Calculated properties

Ti5Ru6As [Immm] was studied in r2SCAN, where its wavelength of the dip in reflectivity equals 580 nm and its reflectance at the dip equals 56 %. Within r2SCAN+rVV10, ordered CuGaTe₁.₅S₀.₅ [C2] is found to have an elastic constant C11 of 103 GPa, an elastic constant C12 of 50.3 GPa, an elastic constant C13 of 37.5 GPa, an elastic constant C22 of 89.1 GPa, an elastic constant C23 of 51.3 GPa and an elastic constant C33 of 103 GPa.